compound	space group	method	volume of the unit cell [Å³]	number of formula units Z
Sn2GeSiO8	P2/m	rigid-ion Morse (force field)	124.3	1